crystal & symmetry & functional & remark & result \\
\hline
defect chalcopyrite cadmium indium selenide & - & DFT (PBE) & - & cell volume (14 atoms) 425.3 Å³ \\
Au$_{2}$PbO$_{4}$ & No. 88 & PW91 & - & volume of the unit cell (Z = 4) 412.7 Å³ \\
La2MnTiS6 & P21/c & DFT (r2SCAN) & - & cell volume V 430.8 Å³; number of atoms in the cell 20 \\
Au$_{3}$Ni$_{3}$Mn$_{2}$ & No. 47 & DFT (PBEsol) & - & volume of the unit cell 108.3 Å³; number of atoms in the cell 8 \\
Cu$_{3}$NiY$_{4}$Si$_{4}$ & No. 187 & DFT (r2SCAN) & - & conventional cell volume 221.9 Å³; number of atoms in the cell 12; volume per atom 18.49 Å³ \\
Au$_{2}$KCsCl$_{6}$ & No. 119 & HSEsol & - & unit cell volume 583.2 Å³; number of formula units Z 2; volume per atom 29.16 Å³ \\
Sn$_{2}$TiSc$_{3}$N$_{2}$ & No. 156 & DFT (r2SCAN) & - & volume of the conventional unit cell 129.8 Å³; number of atoms in the cell 8 \\
Al$_{2}$RuSi & No. 14 & DFT (r2SCAN) & - & conventional cell volume 229.0 Å³; number of formula units Z 4 \\
MoCo5 & Cmmm & DFT (r2SCAN) & - & cell volume V 136.2 Å³; number of formula units Z 2 \\
ordered Mg$_{0.5}$Hg$_{0.5}$O & No. 31 & SevenNet-0 (machine-learned potential) & - & volume of the unit cell 119.6 Å³; number of atoms in the cell 8 \\
RbGaPH & P3m1 & DFT (PBEsol) & - & unit cell volume 83.43 Å³; number of formula units Z 1 \\
W$_{3}$O$_{8}$ & No. 65 & PET-OMAD-S (machine-learned potential) & - & volume of the unit cell (Z = 2) 251.9 Å³ \\
trivanadium silicide & No. 225 & MACE-MPA-0 (machine-learned potential) & - & unit cell volume 206.4 Å³; number of atoms in the cell 16; volume per atom 12.90 Å³ \\
Ag$_{5}$TiMg$_{4}$ & No. 123 & DFT (r2SCAN) & - & unit cell volume 177.7 Å³; number of atoms in the cell 10 \\
ScNi2Zn & P4/mmm & PET-OMat-S (machine-learned potential) & - & unit-cell volume 55.57 Å³; number of atoms in the cell 4 \\
chlorine & No. 139 & rVV10 & - & unit-cell volume 46.37 Å³; number of atoms in the cell 2 \\
CoCrTa$_{2}$ & No. 225 & LAK & - & unit cell volume 243.4 Å³; number of formula units Z 4 \\
ordered Zn$_{0.5}$Cd$_{0.5}$Te & No. 6 & SevenNet-0 (machine-learned potential) & - & volume of the unit cell 131.1 Å³; number of atoms in the cell 4 \\
NiSr$_{8}$ & No. 187 & DFT (r2SCAN) & - & unit cell volume (18 atoms) 902.5 Å³ \\
InNaGeSe$_{4}$ & No. 1 & r2SCAN+rVV10 & - & conventional cell volume (Z = 3) 606.7 Å³; volume per atom 28.89 Å³ \\
In3GaP3As & Pm & N12-SX & - & cell volume 197.5 Å³; number of atoms in the cell 8; volume per atom 24.69 Å³ \\
W$_{2}$Nb$_{3}$TaC$_{3}$ & No. 156 & r2SCAN+rVV10+SOC & - & unit-cell volume 120.3 Å³; number of atoms in the cell 9 \\
ordered Mo$_{1.5}$W$_{0.5}$N & No. 25 & SevenNet-0 (machine-learned potential) & - & cell volume 73.53 Å³; number of atoms in the cell 6; volume per atom 12.25 Å³ \\
silver orthoborate & No. 167 & PET-OMAD-S (machine-learned potential) & doubtful: it relaxed to a cell whose proportions differ from the given one's by over 8% & unit-cell volume (hexagonal axes, Z = 12) 1102 Å³; volume per atom 13.12 Å³ \\